First-principles data

NiIr₂Co₂ (Cm, monoclinic) by PBEsol (remark: another spin order may be lower) → magnetic moment 2.51 μB/formula unit